At the r²SCAN level, the (10-1) face of Pt7 Ta1 W4 in C2 shows a specific surface energy of 2.32 J/m^2.
According to r²SCAN, the (11-20) face of Ge1 Hf1 Mn1 in P-62m has a specific surface energy of 2.08 J/m^2.
At the r²SCAN level, the (0001) face of Ti2GaC MAX phase shows a specific surface energy of 2.27 J/m^2.
According to r²SCAN+rVV10, the (10-1) face of As3 Sb1 Te6 in P21/m has a specific surface energy of 0.27 J/m^2.